Simulation summary

layered perovskite strontium pyroniobate (Cmc21) by r2SCAN -> volume of the unit cell (44 atoms) 610.5 Å³
Na2Sc3Au4 (I4/mmm) by r²SCAN+rVV10 -> volume of the unit cell 382.7 Å³, number of formula units Z 2, volume per atom 21.26 Å³